AsOF in Pnma, #62 | DFT (LDA) (remark: doubtful: it includes the strain energy of another functional's geometry) | energy per atom referenced to the P21 structure 2.32 meV/atom